Computed values

With r2SCAN meta-GGA, we obtain for Li<sub>2</sub>ReCl<sub>6</sub> in Pnnm, #58 a spacing between the uppermost valence band and the next one of like spin of 0.00 eV.